Simulation summary

We ran DFT-PBEsol on tetragonal Li2BaSiO4 in I-42m and found that its me* is 0.49 m0.